## tetragonal Sc₄Co [I4/m]
PET-OMat-S (machine-learned potential) results
formation energy: -0.14 eV atom⁻¹

## Ca2Ir3Si [R-3m]
PBEsol results
formation energy: -0.62 eV atom⁻¹

## TiNbMo [Imma]
r2SCAN+SOC results
formation energy: 0.08 eV atom⁻¹

## CrAlH6 [R-3]
HSE06 results
formation energy: 0.03 eV atom⁻¹

## monoclinic C₁₂H₃₂N₂O₉ [C2]
r2SCAN+rVV10 results
formation energy: -0.45 eV atom⁻¹

## cubic ZrNiPdSn [F4̄3m]
r2SCAN results
formation energy: -0.59 eV atom⁻¹

## tetragonal RbPd₂P₂ [P4/mmm]
r2SCAN results
formation energy: -0.49 eV atom⁻¹

## tetragonal Cs₂AuCl [P4/mmm]
SevenNet-l3i5 (machine-learned potential) results
formation energy: -1.12 eV atom⁻¹

## cubic NiSiP [F4̄3m]
RPA@r2SCAN results
formation energy: -0.04 eV atom⁻¹

## Ba2CdPuO6 [P21/c]
r2SCAN+U results
formation energy: -2.71 eV atom⁻¹

## orthorhombic LiV₂O₅ [Pmn2₁]
r2SCAN+U results
formation energy: -2.41 eV atom⁻¹

## trigonal Ni₄AlPSe₄ [P3̄m1]
r2SCAN+rVV10 results
formation energy: -0.55 eV atom⁻¹

## tetragonal Ta₃S₂ [I4/mmm]
optB88-vdW results
formation energy: -0.73 eV atom⁻¹

## monoclinic Al₂SeS₂ [C2/m]
r2SCAN+rVV10 results
formation energy: -1.12 eV atom⁻¹

## rhombohedral RbCd₂BO₃BrCl [R3]
PBEsol results
formation energy: -1.67 eV atom⁻¹

## orthorhombic SrMgCu [Immm]
r2SCAN results
formation energy: -0.04 eV atom⁻¹

## tetragonal MoV₄ [I4/m]
MACE-MPA-0 (machine-learned potential) results
formation energy: -0.06 eV atom⁻¹

## monoclinic ordered Cs₀.₅Rb₀.₅GeF₃ [Pm]
LDA results
formation energy: -2.63 eV atom⁻¹

## HfₓNb₁₋ₓO₂ (x = 0.875) [P2₁/c], statistically disordered mixed crystal
r2SCAN results
formation energy: -3.66 eV atom⁻¹

## orthorhombic GdY₃V₄O₁₆ [C222]
r2SCAN results
formation energy: -3.28 eV atom⁻¹

## Ni16P32S [R3], no spin
r2SCAN results
formation energy: -0.36 eV atom⁻¹

## orthorhombic La₂PdIrIn₄ [Amm2]
HSE06 results
formation energy: -0.77 eV atom⁻¹

## tetragonal Nb₂Ru₅AlSi₂ [P4/mbm]
r2SCAN results
formation energy: -0.58 eV atom⁻¹

## tetragonal Ta₂MoB₂ [P4/mbm]
r2SCAN results
formation energy: -0.77 eV atom⁻¹